Computed values

Crystal & Symmetry & System & Functional & Computed E$_{g}$ [eV] & experiment \\
\hline
Pt$_{2}$AuIn & P4/mmm & - & HISS & 0.00 & - \\
weberite-type La$_{3}$TaO$_{7}$ & - & -1% uniaxial strain parallel to [100] & GW (G₀W₀@r2SCAN) & 5.38 & unstrained La3TaO7 (orthorhombic weberite, Cmcm): band gap = 4.6 eV \\
Cu$_{2}$HgGeTe$_{3}$S & Cm & - & DFT-HSE06 & 0.37 & - \\
WCr$_{5}$ & Cmmm & - & r2SCAN+rVV10 & 0.00 & - \\